When AsNaSn (P6₃mc) is calculated with rev-vdW-DF2, the net magnetic moment is 0.00 μB per atom.

When Se₂Sn₃Te (P3̄m1) is calculated with PBEsol (remark: without LO-TO splitting), the highest zone-center phonon frequency is 152 cm⁻¹.

When Bi₂O₆PdZn (P2₁/c) is calculated with r2SCAN, the calculated band gap is 0.94 eV.

We ran r2SCAN on Li3CuO2 (P42/mcm) and found that its density is 3.50 g/cm³, its energy above competing phases is 29 meV/atom and its cohesive energy is 4.00 eV/atom.

When Cs2KAlSb2 (Ibam) is calculated with PBE, the calculated least direct gap is 0.88 eV.

We ran rev-vdW-DF2 on Re₂SSeTe₂ (P3m1) (in the W₂SSeTe₂ lattice) and found that its mean distance to the nearest neighbour is 2.583 Å and its mean distance from the Re site to its 6 nearest neighbours is 2.597 Å.

When YbSnAs (P4/nmm) is calculated with r2SCAN, the density is 7.85 g/cm³, the energy above competing phases is 28 meV/atom, the cohesive energy is 3.63 eV/atom and the states at Fermi level is 0.84 per eV per atom.

We ran PBEsol on Mo3Cu (Pm-3m) and found that its volume is 14.3 Å³ per atom.

When a two-dimensional structure of 1T-Se₂Sn (P3̄m1) (3 monolayers) is calculated with RPBE+D3, the surface electron affinity is 5.32 eV. In the lab, Se2Sn (P-3m1) shows a surface electron affinity of 5.18 eV (n-type).

We ran PBEsol on AlB2-type MgB2 (P6/mmm) (-2.4% biaxial strain in the (11-20) plane, other dimensions held) and found that its mean distance to the nearest neighbour is 1.968 Å, its shortest distance from Mg to its first shell of neighbours is 2.422 Å and its longest distance from Mg to its first shell of neighbours is 2.452 Å.

We ran r2SCAN+rVV10 on AlMg₂ScTe₅ (P3m1) and found that its density is 4.84 g/cm³ and its cohesive energy is 3.66 eV/atom.

We ran PBEsol on LiPt (P6̄m2) and found that its lowest optical phonon at the zone centre (negative if imaginary) is 203.9 cm⁻¹, its resistivity from phonons at 300 K (in the basal plane) is 3.240 μΩ cm, its resistivity from phonons at 300 K (along c) is 11.57 μΩ cm, its electron-phonon coupling constant λ is 0.188 and its electrons' mean free path at 300 K is 25.59 nm.

When AuCl₂Cs (R3̄m) is calculated with PBE, the net magnetic moment is 0.00 μB per atom.

When α-MoB2 (P6/mmm) (at 5 GPa) is calculated with LDA, the lowest optical phonon at the zone centre (negative if imaginary) is 307.1 cm⁻¹.

We ran PBEsol on Fe3Ag (Pm-3m) and found that its density of states within about 0.4 eV of the Fermi level is 0.983 states/eV per atom, its spin polarisation near the Fermi level is -51.96 %, its shear modulus (Hill average) is 61.89 GPa, its Young's modulus (Hill average) is 166.5 GPa, its highest zone-centre vibration of the computed cell is 278.7 cm⁻¹ and its largest spin moment on one atom is 2.506 μB.

We ran r2SCAN+rVV10, averaged at 300 K on CsCu₃S₂ (P3̄m1) and found that its mean hole mass is 0.92 mₑ.